Simulation summary

We ran HSE06 on an oxygen divacancy in zircon-type HfSiO₄ (remark: another spin is within 0.1 eV) and found that its net spin moment at charge -4 is 0 Bohr magnetons.

When a pair made of a native O interstitial and a Zr atom occupying a Si lattice site in alpha-quartz SiO₂ [P3₂21] is calculated with HSE06, the net spin moment at charge +2 is 2 Bohr magnetons, the net spin moment at charge +1 is 1 Bohr magnetons, the net spin moment at charge 0 is 0 Bohr magnetons, the net spin moment at charge -1 is 1 Bohr magnetons and the net spin moment at charge -2 is 0 Bohr magnetons.

When a pair made of a vacant Ge site and a Sb atom occupying a Si lattice site in zinc-blende Si₀.₅Ge₀.₅ [F-43m] (ordered mixed crystal) is calculated with HSE06 (remark: Sb_Si–v_Ge(0) can rearrange into a lower defect; Sb_Si–v_Ge can rearrange into a lower defect), the net spin moment at charge 0 is 1 Bohr magnetons.

We ran HSE06 on a Zr atom occupying an Al lattice site in 2H-AlN and found that its net spin moment at charge +1 is 0 Bohr magnetons, its net spin moment at charge 0 is 1 Bohr magnetons and its net spin moment at charge -1 is 2 Bohr magnetons.

When a pair made of a Ti atom occupying a Mg lattice site and an Al atom occupying a Mg lattice site in periclase (MgO) is calculated with HSE06, the net spin moment at charge +3 is 0 Bohr magnetons, the net spin moment at charge +2 is 1 Bohr magnetons, the net spin moment at charge +1 is 2 Bohr magnetons and the net spin moment at charge 0 is 3 Bohr magnetons.

When a pair made of a vacant O site and a Mg atom occupying a Hf lattice site in ferroelectric orthorhombic HfO₂ is calculated with HSE06, the net spin moment at charge 0 is 0 Bohr magnetons, the net spin moment at charge -1 is 1 Bohr magnetons, the net spin moment at charge -2 is 0 Bohr magnetons and the net spin moment at charge -4 is 0 Bohr magnetons.

We ran HSE06 on a pair made of a vacant Al site and a N atom occupying an O lattice site in sapphire (Al₂O₃) (remark: N_O–v_Al(-4) may not be converged; N_O–v_Al can rearrange into a lower defect) and found that its net spin moment at charge -4 is 0 Bohr magnetons.

We ran HSE06 on a pair made of a Si atom occupying a Ga lattice site and an As atom occupying a N lattice site in wurtzite GaN and found that its net spin moment at charge +1 is 0 Bohr magnetons.